When ordered Ga₀.₇₅Al₀.₂₅As₀.₂₅Sb₀.₇₅ [R3m] is calculated with SevenNet-l3i5 (machine-learned potential), the minimum optical phonon frequency ω_min at the Γ point (imaginary modes negative) is 35.58 cm⁻¹. When Ni₅Cu₅Zn₂ intermetallic [C2/m] is calculated with DFT-r2SCAN, the real relative permittivity (n² − k²) at 633 nm is -7.9 and the ε″(633 nm) is 18. We ran DFT-r2SCAN on the (001) face of yttrium platinum sulfide (Y₂PtS) [Cmcm] (Y₂PtS-terminated, with Y₂PtS beneath) and found that its directionally averaged tensile surface stress is 1.8 N/m. We ran r2SCAN shifted to the HSE06 gap + spin-orbit coupling on Ag₂TeBr₆ [R-3] and found that its refractive index extrapolated to infinite wavelength is 2.44, its high-frequency dielectric constant is 5.93, its refractive index n (λ = 589 nm) is 2.73, its birefringence in the long-wavelength limit is 0.066, its birefringence at 589 nm is 0.115 and its threshold energy for direct absorption of 1 per micrometer is 2.69 eV.